β-SSn; r²SCAN+rVV10; d_max from Sn to its first coordination shell 2.892 Å
CPb2Sn in Ama2, biaxially strained by +1.5% in the (001) plane; DFT-r2SCAN; d_max from Sn to its first coordination shell 2.144 Å; εzz (z normal to the (001) plane) -0.461 %